Simulation summary

CoCuAl (100) surface (P21/m), 15.4 Å thin film / DFT-HSE06 / work function φ: 4.46 eV
Ba2Zn3Al (Cm) / DFT-r2SCAN / modulus of elasticity in shear: 9.3 GPa / Young's modulus E: 25.4 GPa / Poisson's ratio (μ): 0.36 / density ρ: 5.01 g/cm^3 / bulk modulus (K): 29.0 GPa / A^U: 9.0
VCoNiRh (010) surface (Pmmm), top layer NiRh, then VCo / DFT-r2SCAN / work function φ: 4.51 eV
Cs2SrPuO4 (P2/m) / DFT-r2SCAN / energy above the ground-state hull: 0.0 meV/atom / cohesive energy Ec: 4.80 eV atom⁻¹ / density ρ: 6.86 g/cm^3 / ΔHf (incl. SOC): -2.594 eV atom⁻¹
Cs2PaAt6 (Fm-3m) / DFT-HSE06 / calculated band gap: 3.15 eV
AuScSnS3 (Pnma) / DFT-r2SCAN / electron effective mass: 0.46 m0
TiTa4Ir5 (P4/mmm) / DFT-r2SCAN / density of states at the Fermi level with spin-orbit coupling: 0.70 per eV per atom / binding energy per atom relative to free atoms (SOC included): 7.37 eV atom⁻¹
CdGe2O5 (P-1) / DFT-r2SCAN / vibrational free energy F_vib at T = 50 K: 72 meV/atom / vibrational free energy F_vib at T = 100 K: 70 meV/atom / vibrational free energy F_vib at T = 200 K: 62 meV/atom / vibrational free energy F_vib at T = 298 K: 46 meV/atom / vibrational free energy F_vib at T = 600 K: -38 meV/atom / vibrational free energy F_vib at T = 1000 K: -204 meV/atom
Ru(0001) grown on Hf5Si3(0001) / r2SCAN+rVV10 / interfacial work of separation: 4.42 J/m^2 / minimum atom–atom distance between film and substrate: 2.38 Å / ΔΦ (Ru relative to Hf5Si3): 1.02 eV
Sr2RuPt3Ge4 (P-4m2) / DFT-r2SCAN / imaginary part of the dielectric constant due to interband transitions at 3 eV: 8.2 / imaginary part of the dielectric constant due to interband transitions at 5 eV: 5.4
AgCrTe2 (11-20) surface (R-3m), 3.9 Å thin film / r2SCAN+SOC (remark: doubtful) / electronic density of states near the Fermi level (within about 0.2 eV): 0.342 states/eV per atom
CaSn2Te3 (P-3m1), (0001)-plane biaxial strain: +2% / DFT-PBEsol / harmonic mean of the directional hole effective masses: 0.130 m0 / energy difference ΔE with respect to the unstrained lattice: 4.480 meV/atom / mean biaxial stress (tension positive): 1.185 GPa
LaGaSi (Pmma) / DFT-r2SCAN / Ga quadrupolar coupling magnitude: 7.37 MHz / highest nuclear quadrupole resonance frequency of gallium: 3.69 MHz / zz component of the Si electric-field-gradient tensor in its principal axis system: 2.80 ×10²¹ V/m² / silicon electric field gradient (EFG) asymmetry parameter: 0.84
CrGe2F6 (C2/c) / r2SCAN+U+rVV10 / Ge quadrupolar coupling magnitude: 92.9 MHz / highest nuclear quadrupole resonance frequency of germanium: 15.0 MHz
Cs4SiGeS6 (Cm) / DD-r2SCANH / calculated band gap: 4.99 eV
PdTeSe3 (P-1) / r2SCAN+rVV10 shifted to the HSE06 gap / principal refractive index at 589 nm (axis inclined 8° to c): 3.17 / refractive index at 589 nm in a direction 9° from the b axis: 4.24 / principal refractive index at 589 nm (axis close to the bc-plane normal): 4.36
BiInSn2Te4 (I-4m2) / r2SCAN+rVV10 / N(EF): 0.21 per eV per atom
GaB (P-3) / DFT-r2SCAN / heat of formation: 0.25 eV atom⁻¹
Ba3Pd4Zn4 (I-43m) / DFT-r2SCAN / perceptual lightness L*: 73 / CIELAB a*: 0.00 / b* coordinate in CIELAB colour space: 1 / chroma in the CIE L*a*b* colour space: 1
SrY2O4 (Cmcm), strontium self-interstitial, under the most favorable growth conditions for the defect / r2SCAN with HSE06 band edges (remark: further charges may be stable) / ΔHf (EF = E_VBM + Eg/2): 1.82 eV
CaCuAs (P63/mmc), Ge on As's site / r2SCAN with HSE06 band edges / (0/−) level relative to the valence band maximum: 0.01 eV / (0/−) level's depth below the conduction band minimum: 0.51 eV
NiBi (Cmcm) / DFT-r2SCAN / N(EF): 0.62 per eV per atom
BaYPt10 (Pmmm) / DFT-r2SCAN / ħω_p (intraband, unscreened): 4.71 eV / minimum unscreened plasma energy over polarizations: 4.05 eV / energy of the lowest-lying plasmon: 22.79 eV / LSPR quality factor −ε′/ε″ (λ = 633 nm): 0.39 / fraction of incident sunlight absorbed by an opaque specimen: 34 % / visible light transmission (VLT) through a 10 nm film: 21 %
Ba2Hg3S2 (001) surface (P4/nmm) / DFT-r2SCAN / surface formation energy: 0.11 J/m^2